| Crystal | Space group | Case | Theory | Remark | Result |
|---|---|---|---|---|---|
| KRuH2Cl8 | P-1 | - | HSE06 hybrid DFT | - | theoretical E_gap 1.93 eV |
| BaPd2Se4 | P21/m | holes | r2SCAN + SOC | The undoped crystal's own electrons and holes change the coefficient by 10 μV/K or more up to 10¹⁸ per cm³ at 600 K and up to 10¹⁹ at 900 K, and the second set's often at heavier doping and lower temperature too. Those values, of which some even have their sign reversed, hang on the gap, and on giving electrons and holes the same relaxation time. r2SCAN usually makes a gap too narrow. HSE06 gives these bands a gap of 1.09 eV | maximum power factor divided by relaxation time at 300 K with a Seebeck coefficient magnitude of at least 100 μV/K 8.9 ×10¹⁰ W/(m K² s) |